CaYbNi4Ge2 (#187)
functional: DFT (r2SCAN)
imaginary dielectric function ε_2 (interband only) at 3 eV: 7.6
imaginary dielectric function ε_2 (interband only) at 5 eV: 5.8

Ra5HO4 (#12)
functional: DFT (r2SCAN)
imaginary dielectric function ε_2 (interband only) at 0.5 eV: 5.2
imaginary dielectric function ε_2 (interband only) at 0.75 eV: 3.4
imaginary dielectric function ε_2 (interband only) at 1 eV: 1.7
imaginary dielectric function ε_2 (interband only) at 1.25 eV: 1.0
imaginary dielectric function ε_2 (interband only) at 1.5 eV: 0.58
imaginary dielectric function ε_2 (interband only) at 2 eV: 0.16